Simulation summary

PBE predicts that CsTl2VS4 in I-42m has a total magnetic moment per formula unit of 0.00 μB.
r2SCAN+rVV10 predicts that tetragonal LaOF in P4/nmm has a total magnetic moment per formula unit of 0.00 μB.
r²SCAN predicts that Fe5Ir4 in I4/mmm (remark: not the ground state; doubtful: two programs disagree under PBEsol) has a total magnetic moment per formula unit of 15.20 μB.
HSE06 gives ZnWO4 in F-43m a total magnetic moment per formula unit of 0.00 μB.
r2SCAN+rVV10 predicts that AsPVW in Pmn2₁, orthorhombic has a total magnetic moment per formula unit of 0.00 μB.
PBEsol gives Co₃TlZr₃ in Cmcm, orthorhombic a total magnetic moment per formula unit of 0.00 μB.
HSE06 gives AlGaNp in P6₃/mmc, hexagonal (remark: another spin order may be lower) a total magnetic moment per formula unit of 4.41 μB.
r2SCAN+rVV10 predicts that N₂RbV in Cmce, orthorhombic has a total magnetic moment per formula unit of 0.00 μB.
r²SCAN gives AuZn in P213 a total magnetic moment per formula unit of 0.00 μB.
r2SCAN+rVV10 gives Ca₂Ge₂Li₂Se₂SrTe₄ in R3̄m, rhombohedral a total magnetic moment per formula unit of 0.00 μB.
r2SCAN+rVV10 predicts that KNaNbCl6 in P-31c has a total magnetic moment per formula unit of 1.00 μB.
r²SCAN gives Mg2PtSi in F-43m a total magnetic moment per formula unit of 0.00 μB.